Computed values

Q: What does PBEsol give for Au<sub>4</sub>Pd<sub>2</sub>Ba [#139]?
A: The bulk modulus B<sub>0</sub> is 120 GPa.

Q: What does r2SCAN give for GdMg2Ag [Fm-3m]?
A: The bulk modulus B<sub>0</sub> is 50 GPa.

Task: estimate the r2SCAN result for Sc3ZrRh4 [R-3m].
Answer: bulk modulus B<sub>0</sub> 154 GPa

Task: estimate the r2SCAN result for RuPrSi<sub>2</sub> [#11].
Answer: bulk modulus B<sub>0</sub> 131 GPa